Simulation summary

crystal & symmetry & case & theory & result \\
\hline
half-Heusler YPdBi & - & bismuth-site vacancy (V_Bi), under the most favorable growth conditions for the defect & r2SCAN with HSE06 band edges & energy of formation for net charge +2 with the electron chemical potential at the VBM 3.55 eV; energy of formation for net charge +1 with the electron chemical potential at the VBM 2.88 eV; energy of formation for net charge 0 with the electron chemical potential at the VBM 2.96 eV \\
yttrium iridium oxide (Y₃IrO) & Cmcm & - & r2SCAN & heat of formation -1.7 eV atom⁻¹ \\